Computed values

1. Li<sub>2</sub>Sr<sub>2</sub>N (R-3m, no. 166): vdW-DF3-opt2 cell volume V (hexagonal axes) 402.3 Å³, number of atoms in the cell 15
2. PbCaTi2O6 (I-42m): AM05 cell volume V 232.7 Å³, number of atoms in the cell 20